Simulation summary

| Compound | Symmetry | Method | Frequency of the lowest Γ-point optical mode (negative values denote imaginary frequencies) [cm-1] |
|---|---|---|---|
| CdHgS2 | P-4m2 | GGA-PBE | 35.95 |
| Lu | P63/mmc | GGA-PBE | 68.97 |